First-principles data

crystal & symmetry & method & remark & result \\
\hline
Al2ZnAg & P2/m & DFT-r2SCAN & - & reflectance dip wavelength 520 nm; reflectance at the dip minimum 72 % \\
amorphous Te58Ge19Se12Ga11 & - & r2SCAN+rVV10 & a learned potential made the glass; this method failed its lab check; its conductivities tend to be low & kAF (T = 600 K) 0.132 W m-1 K-1 \\
cubic ScNi2 (100) on a SiO2 (001) [I-42d] substrate & - & r2SCAN+rVV10 & - & shortest interfacial contact distance 2.02 Å; interface dipole Δ -2.41 eV \\
InY3N2 & P63/mmc & DFT-r2SCAN & - & CIELAB lightness 74; CIELAB a* 2; yellowness (b*) 24; chroma (C*ab) 24 \\
GaIrNiNb & I-4m2 & DFT-r2SCAN & - & DOS at EF 0.13 per eV per atom \\
Zn2Pt2LaBa & P-3m1 & DFT-PBEsol & without LO-TO splitting & highest Γ-point phonon frequency 185 cm^-1 \\
Ga2InSb3 & C2221 & PBEsol+D3(BJ) & - & calculated electronic band gap 0.00 eV \\
Rh4Mg8B & Fd-3m & DFT-r2SCAN & - & bulk elastic modulus 83 GPa \\